At the r2SCAN level, MnSc2PuO8 in Cmmm shows a modulus of the Mn atomic spin moment with SO coupling of 2.49 Bohr magnetons, a modulus of the Pu atomic spin moment with SO coupling of 1.99 Bohr magnetons and a total m<sub>s</sub> (with SOC) of 4.89 μB per formula unit.
According to r2SCAN, Fr<sub>2</sub>PuF<sub>6</sub> in P-3m1, #164 has a modulus of the Pu atomic spin moment with SO coupling of 3.34 Bohr magnetons and a total m<sub>s</sub> (with SOC) of 3.83 μB per formula unit.
At the r2SCAN level, CaHgF6 in R-3 shows a modulus of the Hg atomic spin moment with SO coupling of 0.60 Bohr magnetons, a modulus of the F atomic spin moment with SO coupling of 0.22 Bohr magnetons and a total m<sub>s</sub> (with SOC) of 1.96 μB per formula unit.
At the r2SCAN+U level, TlCeSn<sub>2</sub>Br<sub>8</sub> in P2/m, #10 shows a modulus of the Ce atomic spin moment with SO coupling of 1.00 Bohr magnetons and a total m<sub>s</sub> (with SOC) of 0.99 μB per formula unit.
At the r2SCAN level, Ra<sub>3</sub>Os<sub>2</sub>O<sub>9</sub> in R-3m, #166 shows a modulus of the Os atomic spin moment with SO coupling of 0.58 Bohr magnetons.
At the r2SCAN+rVV10 level, Na<sub>2</sub>CdUTe<sub>4</sub> in P2/m, #10 shows a modulus of the U atomic spin moment with SO coupling of 2.03 Bohr magnetons.
According to r2SCAN, Hf<sub>3</sub>MoFe<sub>8</sub> in R3m, #160 has a modulus of the Mo atomic spin moment with SO coupling of 0.43 Bohr magnetons and a total m<sub>s</sub> (with SOC) of 16.85 μB per formula unit.
According to r2SCAN, Rh<sub>2</sub>CrSn in I4/mmm, #139 has a modulus of the Cr atomic spin moment with SO coupling of 3.11 Bohr magnetons.
According to r2SCAN, NpHS in P-6m2, #187 has a modulus of the Np atomic spin moment with SO coupling of 3.05 Bohr magnetons.
At the r2SCAN level, Hf2PdAl3 in P63/mmc shows a modulus of the Hf atomic spin moment with SO coupling of 0.36 Bohr magnetons and a total m<sub>s</sub> (with SOC) of 1.28 μB per formula unit.
At the r2SCAN+U level, HgNiCoF<sub>6</sub> in P-31c, #163 shows a modulus of the Ni atomic spin moment with SO coupling of 1.74 Bohr magnetons, a modulus of the Co atomic spin moment with SO coupling of 2.64 Bohr magnetons and a total m<sub>s</sub> (with SOC) of 1.00 μB per formula unit.
At the r2SCAN+rVV10 level, TlAmS<sub>2</sub> in R-3m, #166 shows a modulus of the Am atomic spin moment with SO coupling of 5.66 Bohr magnetons.